DFT results

formula; space group; case; experiment; functional; remark; result
CuKRbSe₄V; F222, #22; -; -; r2SCAN; -; theoretical electronic band gap 1.17 eV
BaMn₃O₁₄P₄; P2₁/c, #14; -; -; r²SCAN+U and HSE06; -; "position of the strongest infrared absorption band 1167 cm⁻¹; integrated molar absorption coefficient of the strongest IR band 1400 km/mol; total IR intensity 14921 km/mol; highest longitudinal-optic (LO) polar mode frequency 1228 cm⁻¹"
GeTe (germanium monotelluride); Pnma, #62; -; GeTe (R3m): refractive index 6 (polycrystal, 298 K, zero-frequency limit, electronic part only), electronic permittivity 36 (295 K); r²SCAN+rVV10 shifted to the HSE06 gap; -; "refractive index in the long-wavelength limit 4.18; ion-clamped dielectric constant 17.5; real part of the complex refractive index at 589 nm 5.36; birefringence Δn at long wavelengths 0.744; Δn(589 nm) 2.121; lowest photon energy with direct absorption coefficient α_dir ≥ 1 μm⁻¹ 1.18 eV"
Nd₂(HPO₃)₃·H₂O; P2₁/c, #14; -; -; r2SCAN; -; "n(Nd 5d) per atom summed over filled states 1.1; mean energy of the filled neodymium 5d states measured from the valence band edge -3.03 eV; n(H 1s) per atom summed over filled states 0.8; mean energy of the filled hydrogen 1s states measured from the valence band edge -4.24 eV; n(P 3p) per atom summed over filled states 1.4; mean energy of the filled phosphorus 3p states measured from the valence band edge -4.84 eV"
As₂K₃S₈Sm(11-1) surface; C2/c, #15; terminated by a half layer of K, with a half layer of K, a half layer of K and 3 S beneath, from the bulk band edges; -; r²SCAN+rVV10; 4f levels left out; surface electron affinity χ 2.52 eV
PtGaSi; P4/nmm; -; -; r2SCAN; -; "450 nm reflectance 41 %; 550 nm reflectance 46 %; 633 nm reflectance 62 %; 650 nm reflectance 64 %"
Si (silicon); -; germanium diffusing interstitially, diamond-cubic, +2 charge state; -; CCSD(T) embedded in RPA+; "In r2SCAN, at the highest saddle, a mostly empty level lies below the host's valence edge, so the defect may not quite hold this charge there; In earlier runs, with structures that HSE06 relaxed itself, its barrier was 1.39 eV, so r2SCAN's may not suit this or the later methods; The program warned of gap_may_close; The program warned of embedding_orbital_count_uncertain and gap_may_close"; migration energy barrier for 3D percolation 1.43 eV
GeP₄Rb₂Zn₃; C222, #21; -; -; r2SCAN; -; "main component V_zz of the EFG tensor at Rb -2.20 ×10²¹ V/m²; (V_xx − V_yy)/V_zz at the Rb site 0.29; magnitude of C_Q(Rb) 7.11 MHz; highest ν_NQR(Rb) 3.60 MHz; main component V_zz of the EFG tensor at Ge -2.09 ×10²¹ V/m²; (V_xx − V_yy)/V_zz at the Ge site 0.01"